First-principles data

cubic ordered Mg0.25Zn0.75Se (P-43m, cubic) by HSE06 → theoretical least direct gap 2.64 eV, theoretical band gap with spin-orbit coupling 2.50 eV, theoretical least direct gap with spin-orbit coupling 2.50 eV
rhombohedral Ba3Mn2O8 (R-3m, rhombohedral), neutral Ba vacancy, 6c site (0, 0, 0.21), under Ba-rich conditions by r2SCAN+U → change of net moment 0.1 μB
PdSe (P63mc) by HSE06 → density of states within about 0.2 eV of the Fermi level 0.689 states/eV per atom, mean Fermi velocity 5.097 10⁵ m/s
Cu(001) on LiNbO3(11−20) (lithium niobate structure) by r2SCAN+rVV10 (remark: this method failed a lab check: a work of adhesion's change between two substrates) → work of separation 0.90 J/m², work of adhesion (at most twice the metal's surface energy) 0.90 J/m², contact angle 124 degrees
tetragonal LiAg2SbSe4 (I-4, tetragonal) by r2SCAN+rVV10 → electron density of states mass 0.15 m_e, effective density of conduction states at 300 K 1.5e+18 per cm³, distance to the next conduction band 1.56 eV, hole mass 0.73 m_e, hole density of states mass 0.84 m_e, effective density of valence states at 300 K 1.9e+19 per cm³
monoclinic Pb5Zr4TiO15 (Cm, monoclinic), Tl incorporated on the Pb sublattice, 2a site (-0.0, 0, 0.8), most favorable growth conditions for the defect by r2SCAN with HSE06 band edges (remark: further charges may be stable) → formation energy with Fermi level in mid gap -0.20 eV
rhombohedral SrNiAuAg (R3m, rhombohedral) by PBEsol → formation energy -0.2 eV/atom
B-Ta2O5, interstitial Co, Δμ at the growth limit of lowest defect ΔH_f by r2SCAN with HSE06 band edges (remark: further charges may be stable) → formation energy with Fermi level in mid gap -0.78 eV
HfNI (Pmmn) by r2SCAN+rVV10 → hole density of states mass 0.66 m_e, effective density of valence states at 300 K 1.4e+19 per cm³, distance to the next valence band 0.19 eV
MgCuAg (P4/nmm) by r²SCAN → electrons per atom (filled shells, Cu 3d) 9.8, band centre from the Fermi level (filled shells, Cu 3d) -3.05 eV, electrons per atom (filled shells, Ag 4d) 9.9, band centre from the Fermi level (filled shells, Ag 4d) -5.09 eV
Al2O3 (Pbcn) by HSE06 → theoretical band gap 7.5 eV; vs observed: Al2O3 (phase not stated): band gap = 9.0 eV
orthorhombic Ca2BiCrO6 (Cmc21, orthorhombic) by r2SCAN+U → site moments (Cr) 0.80 μB